Formula  Symmetry  Case  Functional  Result
tusionite (MnSn(BO3)2)  -  600 K  r2SCAN+U  wavenumber below which vibrational modes carry 50% of the heat current 87 cm^-1; wavenumber below which vibrational modes carry 90% of the heat current 219 cm^-1
trigonal ScAu3Zn2  P-3m1  -  r²SCAN  calculated fundamental gap including spin–orbit effects 0.00 eV